First-principles data

We ran GGA-PBEsol on ordered Ga₀.₄Al₀.₆P₀.₆As₀.₄ in R3m (+1% biaxial strain in the (0001) plane) (remark: doubtful) and found that its mean electronic relative permittivity is 10.04 and its long-wavelength refractive index (mean over directions) is 3.168.

We ran r²SCAN on La₂Au₃Al₄Ge in P-4m2 and found that its interband ε2 (3 eV) is 13 and its interband ε2 (5 eV) is 8.0.

When HfTiAs in I4/mmm is calculated with r²SCAN, the reflectance (450 nm) is 48 %, the reflectance (550 nm) is 49 %, the reflectance (633 nm) is 54 % and the reflectance (650 nm) is 55 %.

We ran HSE on ZrV3 in Fm-3m (on the lattice of TiV3) and found that its lowest optical phonon at the zone centre (negative if imaginary) is 151.3 cm⁻¹.

We ran r2SCAN + SOC on Ni3Pd3Pt in R-3 and found that its spin magnetisation is 0.50 T.

We ran r2SCAN+rVV10 on C12H15N5O5 in P-1 and found that its electrons per atom (filled shells, N 2p) is 3.0 and its band centre from the valence band top (filled shells, N 2p) is -5.73 eV.

When CuRhAsO₆ in P-31c (at 600 K) is calculated with r²SCAN, the cubic forces at classical thermal displacements percent of harmonic is 19, the four phonon percent of heat carrying phonons scattering is 14 and the tunnelling percent of conductivity is 16.

When the V_N defect in Mg₃WN₄ in Pmn2₁ (site 2a at 0 0.14 0.6) is calculated with r2SCAN with HSE06 band edges (remark: further charges may be stable), the emission width at 300 K (hole capture at charge 0) is 0.52 eV.

We ran r²SCAN on Ta₂O₅ in C2/m (remark: doubtful: it relaxed to a cell whose proportions differ from the given one's by over 8%) and found that its hole mass (harmonic mean over directions) is 1.270 m_e.

We ran r2SCAN + SOC on hole transport in K₂AgTaS₄ in Fddd and found that its Seebeck coefficient at 900 K (doping 1e+18 per cm³) is 763 μV/K, its Seebeck coefficient at 900 K (doping 1e+19 per cm³) is 564 μV/K, its Seebeck coefficient at 900 K (doping 1e+20 per cm³) is 368 μV/K and its Seebeck coefficient at 900 K (doping 1e+21 per cm³) is 181 μV/K.

When La₂Po₃ in R-3m is calculated with HSE, the calculated least direct gap is 2.06 eV and the calculated band gap with spin-orbit coupling is 0.97 eV.

When Cs₃PaS₈ in I-42m is calculated with HSE, the calculated least direct gap is 2.82 eV, the calculated band gap with spin-orbit coupling is 2.61 eV and the calculated least direct gap with spin-orbit coupling is 2.64 eV.

We ran r²SCAN on FePt₅As in P4/mmm and found that its states at Fermi level with spin-orbit coupling is 0.24 per eV per atom.

When Sc₆Mg₅Bi in Cmmm is calculated with r²SCAN (remark: metallic, and in good metals electrons carry most of the heat), the bulk over shear modulus is 2.18, the longitudinal sound speed is 4.94 km/s, the transverse sound speed is 2.64 km/s, the mean sound speed is 2.94 km/s, the Debye temperature is 307 K and the minimum lattice thermal conductivity is 0.70 W/(m K).

We ran r2SCAN with HSE06 band edges on the Hᵢ defect in Sr₂V₂O₇ in C2/m (in the growth that favours it most) and found that its formation energy with Fermi level in mid gap is 0.35 eV.

We ran r²SCAN on CaC₂ in I4/mmm and found that its electron mass (in the ab plane) is 0.57 m_e and its electron mass (along c) is 0.33 m_e.

When KYb(SO₄)₂ in P-1 is calculated with r²SCAN, the electrons per atom (filled shells, S 3p) is 1.2, the band centre from the valence band top (filled shells, S 3p) is -6.27 eV, the electrons per atom (filled shells, O 2p) is 4.9 and the band centre from the valence band top (filled shells, O 2p) is -2.90 eV.

We ran MACE-MPA-0 (machine-learned potential) on Ru₂PtAl₃ in Cmmm and found that its bulk modulus is 222 GPa.

When Ba₂CuAgAu₆ in C2/m is calculated with r²SCAN, the states at Fermi level with spin-orbit coupling is 0.30 per eV per atom.

We ran r2SCAN, against HSE06's band edges on interstitial Mg in beta-Si3N4 in P63/m and found that its defect's donor level, below the conduction-band bottom is 0.81 eV and its defect's deepest level, from the nearer band edge is 1.47 eV.

When TaVGa in Imma is calculated with r²SCAN, the elastic constant (C11) is 273 GPa, the elastic constant (C12) is 103 GPa, the elastic constant (C13) is 125 GPa, the elastic constant (C22) is 307 GPa, the elastic constant (C23) is 132 GPa and the elastic constant (C33) is 312 GPa.

When Cu3Au-type PtCu₃ is calculated with r²SCAN, the rms displacement along one axis at 0 K (Pt) is 0.030 Å and the rms displacement along one axis at 0 K (Cu) is 0.042 Å.

We ran GGA-PBEsol on ordered Cd₀.₅Hg₀.₅PbS₀.₅Te₁.₅ in Pm and found that its hole mass (harmonic mean over directions) is 0.323 m_e and its highest zone-centre vibration of the computed cell is 259.0 cm⁻¹.

We ran r2SCAN+U on CaLaCoFeO₆ in Pc and found that its gap slope with pressure is 14.0 meV/GPa, its calculated gap slope with log volume is -2.48 eV, its log moment slope with log volume is 0.39 and its hydrostatic bulk modulus is 178 GPa.